DFT results

[DFT (r2SCAN)] K7LiO4 [P-43m] (remark: doubtful: the cell and its end members may not have kept one structure): excess enthalpy over a mechanical mixture of Fm-3m Li2O and Fm-3m K2O = 119.5 meV/atom